According to PBE, Mo4AlSe8 (F-43m) has a magnetic moment per formula unit of 0.00 μB.
At the r²SCAN level, langasite-type Zn₃La₃Ge₂SbO₁₄ shows a total spin moment of 0.00 μB/formula unit.
At the r²SCAN level, IrPuRbO₆ (C2/m) shows a magnetic moment of 0.84 μB/formula unit.
At the r2SCAN+rVV10 level, CrSO4 (C2/c) shows a magnetic moment of 0.00 μB per formula unit.
At the PBEsol+U level, GdSc4 (I4/mmm) shows a magnetic moment of 0.00 μB/formula unit.
According to r²SCAN, Ti₂ZrTe (Cmcm) has a net moment of 0.00 μB/formula unit.
According to PBE+U, Hg₂Pt₄Gd₂As₃ (I4₁/amd) (remark: another spin order may be lower) has a net moment per formula unit of 14.24 μB.
According to r2SCAN+rVV10, AlLiK₂H₆ (Fm-3m) has a magnetic moment per formula unit of 0.00 μB.
According to r2SCAN+U, Fe₂Cu₂Ca₂Sr₂O₉ (P4/mmm) has a total spin moment of 0.00 μB per formula unit.
According to r²SCAN, RbTeO₂F (Cm) has a net moment of 0.00 μB/formula unit.
At the PBEsol level, AlAgCo (P3m1) (remark: another spin order may be lower) shows a total spin moment of 0.98 μB/formula unit.
According to r²SCAN, Ca4PtAuN2 (Amm2) has a magnetic moment of 0.00 μB/formula unit.
At the r²SCAN level, PtCaSi (P2₁3) shows a magnetic moment per formula unit of 0.00 μB.
At the r²SCAN level, Bi₂AgY (P4/nmm) shows a net moment of 0.00 μB/formula unit.
According to PBE, thulium vanadate (I4₁/a) (remark: 4f moments left out) has a net moment of 0.00 μB/formula unit.
According to LDA, GaAg₂BaAs (I4mm) has a total magnetic moment of 0.00 μB per formula unit.
According to SCAN, GaNiPd₂ (P4/mmm) (remark: another spin order may be lower) has a total magnetic moment per formula unit of 0.78 μ_B.
At the r2SCAN+U+rVV10 level, ZnMn2O6 (P-31m) shows a total spin moment of 4.00 μB/formula unit.
According to r2SCAN+rVV10, Sc₂SrS₄ (Pnma) has a magnetic moment of 0.00 μB per formula unit.
At the r²SCAN level, full-Heusler SnNi₂Yb shows a magnetic moment per formula unit of 0.00 μB.
According to PBE+U, Au₂Ni₆Eu₃ (Im-3m) (remark: another spin order may be lower) has a total magnetic moment per formula unit of 20.83 μB.
According to PBEsol, NiMn₃O (P4/mmm) (remark: another spin order may be lower) has a magnetic moment of 7.28 μB/formula unit.
At the optB86b-vdW level, AlInP₂S₈ (P222) shows a magnetic moment of 0.00 μB/formula unit.
According to r²SCAN, Ni₂Ho₅Sb (I4/mcm) (remark: 4f moments left out) has a total magnetic moment per formula unit of 0.00 μ_B.
According to r2SCAN+rVV10, Tl2PoSe4 (I-42d) has a magnetic moment of 0.00 μB/formula unit.
According to r²SCAN, bismuth orthoborate (R-3c) has a net magnetic moment of 0.00 μB per formula unit.
According to optPBE-vdW, CuNpPO (P4/nmm) (remark: other calculations of this phase find no net moment) has a magnetic moment of 3.05 μB/formula unit.
At the r²SCAN level, Co₄ZrSc₅ (P4/mmm) shows a total magnetic moment per formula unit of 3.1 μB.
At the HSE06+D3 level, α-silver gallium oxide (R-3m) shows a magnetic moment of 0.00 μB per formula unit.
According to PBEsol, AgCo₂ (I4/mcm) (remark: another spin order may be lower) has a total magnetic moment per formula unit of 3.48 μB.
According to PBEsol+SOC, VCo2Ge (Fm-3m) has a total magnetic moment of 2.77 μB/formula unit.
At the PBE level, NiKRbSb₂ (Cmcm) shows a net magnetic moment of 0.00 μB per formula unit.